{"compound": "BaGe2Pt2", "space_group": "I4/mmm, tetragonal", "method": "r2SCAN meta-GGA", "D(E_F) with spin-orbit interaction [per eV per atom]": 0.42}
{"compound": "Zr2FeRh", "space_group": "P4/mmm", "method": "r2SCAN meta-GGA", "Zr 4d PDOS per atom integrated over occupied states": 3.0, "band center ε_4d − E_F of occupied Zr states [eV]": -2.54, "Fe 3d PDOS per atom integrated over occupied states": 6.9, "band center ε_3d − E_F of occupied Fe states [eV]": -1.76, "Rh 4d PDOS per atom integrated over occupied states": 8.3, "band center ε_4d − E_F of occupied Rh states [eV]": -3.32}
{"compound": "CoN3Ra3", "space_group": "P63/m, hexagonal", "method": "r2SCAN meta-GGA", "formation energy [eV/atom]": -0.5}
{"compound": "CrMgN2", "space_group": "P63/mmc, hexagonal", "method": "r2SCAN meta-GGA", "distance to the convex hull [meV per atom]": 54, "E_coh per atom [eV/atom]": 4.51, "density [g/cm^3]": 5.00}
{"compound": "GeRb3Se8U3", "space_group": "R-3m, rhombohedral", "method": "r2SCAN+rVV10", "Fermi-level DOS projected onto U 6d orbitals (per eV per U atom)": 0.15, "Fermi-level DOS projected onto U 5f orbitals (per eV per U atom)": 1.00, "Fermi-level DOS projected onto Ge 4s orbitals (per eV per Ge atom)": 0.002, "Fermi-level DOS projected onto Ge 4p orbitals (per eV per Ge atom)": 0.005, "Fermi-level DOS projected onto Se 4p orbitals (per eV per Se atom)": 0.049}
{"compound": "AlGe3Pt4Sr2", "space_group": "P-4m2, tetragonal", "method": "r2SCAN meta-GGA", "real dielectric function ε_1(633 nm)": -8.3, "imaginary part of the dielectric function at 633 nm": 12}
{"compound": "Cs2K2TiTe4", "space_group": "C222", "method": "DFT-LDA", "cell volume per atom [Å^3/atom]": 46}
{"compound": "KSSbSe", "space_group": "C2, monoclinic", "method": "r2SCAN meta-GGA", "r2SCAN band gap before spin-orbit correction [eV]": 1.52}